Simulation summary

We ran r²SCAN on La2FeCoSi2 (space group P-4m2) and found that its Js is 0.027 T and its Fermi-level spin polarization is -45 %.

When MgAu8In2 (space group Immm) is calculated with r²SCAN, the intensity reflection coefficient at 450 nm is 62 %, the intensity reflection coefficient at 550 nm is 72 %, the intensity reflection coefficient at 633 nm is 79 % and the intensity reflection coefficient at 650 nm is 80 %.

When Fe2AuAl3 (space group P4/mmm) is calculated with r²SCAN, the ΔHf is -0.24 eV per atom.

When Rb3LaAc2O6 (space group C2/m) is calculated with r²SCAN, the mh at 5° to [100] is 1.3 m0, the hole effective mass along b is 1.4 m0 and the mh* (5° from c*) is 2.3 m0.

When NaY(CO3)F2 (space group Pnma) is calculated with r²SCAN, the shortest C–O bond length is 1.26 Å, the shortest Y–F bond length is 2.22 Å and the shortest Na–F bond length is 2.34 Å.

We ran r²SCAN on Ca4Pd3Au (space group Pmm2) and found that its CIELAB lightness is 79, its CIELAB a* (+ red, − green) is 1, its colour coordinate b* is 8 and its C*ab is 8.

We ran r²SCAN on Sr2YAu4Ga3 (space group P-4m2) and found that its Sr-4d N(EF) per eV per Sr atom is 0.44, its Y-4d N(EF) per eV per Y atom is 0.71, its Au-5d N(EF) per eV per Au atom is 0.090, its Ga-4s N(EF) per eV per Ga atom is 0.057 and its Ga-4p N(EF) per eV per Ga atom is 0.55.

We ran r²SCAN on NbMnCo4 (space group F-43m) and found that its Js is 1.46 T and its Fermi-level spin polarization is -34 %.